Computed values

* cubic Ag3 Co1 (Pm-3m, No. 221): r2SCAN+rVV10 (remark: another spin order may be lower) magnetic moment 1.92 μB per formula unit
* monoclinic Co1 Ru5 Sn6 (C2/m, No. 12): PBEsol+SOC (remark: doubtful; another spin order may be lower) magnetic moment 2.34 μB/formula unit
* monoclinic Cr1 Ge2 V1 (P2_1/c, No. 14): r2SCAN meta-GGA magnetic moment 0.00 μB per formula unit
* DyRhIn5 (P4/mmm): r2SCAN meta-GGA (remark: 4f moments left out) magnetic moment 0.00 μB per formula unit
* PbHgF8 (C2/m): r2SCAN meta-GGA net moment per formula unit 0.00 μB
* Cr4MoN3 (P63/mmc): DFT (PBEsol) magnetic moment 0.00 μB per formula unit
* trigonal Cu1 Lu3 O5 (P31m, No. 157): r2SCAN meta-GGA total spin moment 0.00 μB per formula unit
* orthorhombic K2 Li1 Sb1 (Cmcm, No. 63): HSE06 hybrid DFT net magnetic moment 0.00 μB per formula unit
* hexagonal Re1 S4 W1 (P-6m2, No. 187): DFT (PBE) (remark: another spin order may be lower) net moment per formula unit 0.64 μB
* tetragonal Ge2 Sb1 Te1 Ti2 (P4mm, No. 99): r2SCAN meta-GGA total magnetic moment 0.00 μB/formula unit
* tetragonal Ge1 Mg2 S4 (I-4, No. 82): r2SCAN meta-GGA net magnetic moment 0.00 μB per formula unit
* tetragonal gadolinium disilicate (P4_12_12, No. 92): r2SCAN meta-GGA (remark: the magnetic order is undecided) magnetic moment 0.00 μB/formula unit
* CuCo5Te8 (F-43m): r2SCAN meta-GGA total magnetic moment per formula unit 1.99 μB
* orthorhombic Ca2 Mg1 O4 V1 (Cmmm, No. 65): HSE06 hybrid DFT (remark: not the ground state) total magnetic moment per formula unit 3.00 μB
* Eu2PBr (R-3m): TM net magnetic moment 13.91 μB/formula unit
* orthorhombic Na2 Ni1 O2 (Cmc2_1, No. 36): r2SCAN meta-GGA total magnetic moment 0.00 μB per formula unit
* rhombohedral Cr1 Cs1 Se2 (R-3m, No. 166): DD-PBE0 (remark: other calculations of this phase find no net moment) total magnetic moment 3.0 μB/formula unit
* MnFeS3 (P21/m): DFT (PBEsol) (remark: other calculations of this phase find no net moment) net magnetisation 3.32 μB per formula unit
* Ra3Bi2O7 (I4/mmm): r2SCAN meta-GGA magnetic moment per formula unit 0.00 μB
* TaZn2Al (P4/mmm): r2SCAN meta-GGA net magnetic moment 0.00 μB per formula unit
* cubic La2 P1 (Fm-3m, No. 225): r2SCAN+rVV10 net magnetisation 0.00 μB per formula unit
* TaI4Br (P-1): r2SCAN+rVV10 total spin moment per formula unit 0.00 μB
* monoclinic Fe1 Ir2 O12 Sr6 (C2/m, No. 12): r2SCAN meta-GGA total spin moment 8.00 μB/formula unit
* double perovskite strontium nickel tungstate (I4/m, No. 87): r2SCAN meta-GGA magnetic moment 0.00 μB/formula unit